NbYO3 (No. 29)
functional: r2SCAN
calculated Kane energy at the minimum direct band gap: 1.20 eV